{"formula": "Nb₂Fe₂BaO₉", "sg": "Fmm2", "xc": "r2SCAN+U", "mean Bader charge on barium atoms [e]": 1.58, "mean Bader charge on iron atoms [e]": 1.88, "mean Bader charge on niobium atoms [e]": 2.90, "mean Bader charge on oxygen atoms [e]": -1.24}
{"formula": "Zn₃TiHf", "sg": "Cmcm", "xc": "r²SCAN", "mean Bader charge on hafnium atoms [e]": 1.32, "mean Bader charge on titanium atoms [e]": 1.02, "mean Bader charge on zinc atoms [e]": -0.78}
{"formula": "hP16-tungsten triboride", "xc": "r²SCAN", "mean Bader charge on tungsten atoms [e]": 1.35, "mean Bader charge on boron atoms [e]": -0.45}
{"formula": "InAu₄Cu₄", "sg": "I4/m", "xc": "r²SCAN", "mean Bader charge on copper atoms [e]": 0.22, "mean Bader charge on gold atoms [e]": -0.42, "mean Bader charge on indium atoms [e]": 0.77}
{"formula": "In₅ZrSc₆", "sg": "Immm", "xc": "r²SCAN", "mean Bader charge on scandium atoms [e]": 1.27, "mean Bader charge on zirconium atoms [e]": -0.18, "mean Bader charge on indium atoms [e]": -1.49}
{"formula": "HfTiRh2", "sg": "Cmcm", "xc": "r²SCAN", "mean Bader charge on hafnium atoms [e]": 1.62, "mean Bader charge on titanium atoms [e]": 1.41, "mean Bader charge on rhodium atoms [e]": -1.51}
{"formula": "NaGa2Br3", "sg": "I4/mmm", "xc": "r2SCAN+rVV10", "mean Bader charge on sodium atoms [e]": 0.88, "mean Bader charge on gallium atoms [e]": 0.66, "mean Bader charge on bromine atoms [e]": -0.73}
{"formula": "Ru₂Y₂Ge₂C", "sg": "C2/m", "xc": "r²SCAN", "mean Bader charge on yttrium atoms [e]": 1.73, "mean Bader charge on ruthenium atoms [e]": -0.49, "mean Bader charge on germanium atoms [e]": -0.64, "mean Bader charge on carbon atoms [e]": -1.22}